Computed values

tetragonal potassium chlorostannate, free carriers (electrons) / HSE06+SOC / thermoelectric power (TEP) at 300 K with doping of 1e+18 per cubic centimetre: -421 μV K⁻¹ / thermoelectric power (TEP) at 300 K with doping of 1e+19 per cubic centimetre: -229 μV K⁻¹ / thermoelectric power (TEP) at 300 K with doping of 1e+20 per cubic centimetre: -78 μV K⁻¹
orthorhombic Ga2In4AsSb5 [#25] / DFT (r2SCAN) / formation energy per atom: -0.24 eV/atom
γ-tellurium(IV) oxide / DFT (r2SCAN) / stiffness coefficient c44: 46.3 GPa / stiffness coefficient c55: 42.2 GPa / stiffness coefficient c66: 28.4 GPa
hexagonal HfNb2AlC2 [#194] / DFT (r2SCAN) / mean Bader effective charge QB of Hf: 1.94 e / mean Bader effective charge QB of Nb: 1.10 e / mean Bader effective charge QB of Al: -0.27 e / mean Bader effective charge QB of C: -1.94 e
(1 0 0) cubic Ta8CN7 surface [#225], outermost layer Ta4N4, subsurface Ta4CN3 / DFT (r2SCAN) / workfunction: 2.93 eV
CsCl-type CsI [Pm-3m] / r²SCANh / computed Eg^dir: 5.13 eV; vs experiment: band gap = 6.37 eV
beta-lithium iron(II) phosphate, T = 300 K / r²SCAN+U / median heat-carrier MFP: 20 nm / median group velocity vg of the heat carriers: 3.5 km s⁻¹ / median phonon scattering time for heat-carrying modes: 5.4 ps
cubic Ni7As [#225] / DFT (r2SCAN) / ħω_p (intraband, unscreened): 4.22 eV / lowest plasmon excitation energy: 17.12 eV / plasmonic quality factor −ε1/ε2 at 633 nm: 0.36 / solar-weighted absorptance of an optically thick sample: 33 % / luminous transmittance of a 10 nm thick film: 19 % / mean interband ε″ (800–2500 nm): 53
monoclinic indium gallium zinc oxide [#10], Zn on the Ga site (ZnGa), alloy in an ordered configuration / hybrid DFT (HSE06) / E(0/+) - E_VBM: 0.05 eV / E_CBM - E(0/+): 2.93 eV / E(-/0) - E_VBM: 0.61 eV / E_CBM - E(-/0): 2.37 eV
Ca2Sn3O8 [C2/m], +1% uniaxial strain along [010] / HSE06+BSE / refractive index n at 589 nm with electron-hole interaction: 1.949
cubic Y2PdGa [#225], neutral Pd vacancy (VPd), 32-atom supercell, referenced to the pure elements / hybrid DFT (HSE06) (remark: doubtful: it includes the strain energy of another functional's geometry) / ΔEf: 2.12 eV
Fe3Al(110)/cubic GaN(110) / r²SCAN+rVV10 (remark: this method failed a lab check: work of separation) / interface separation energy: 2.51 J m-2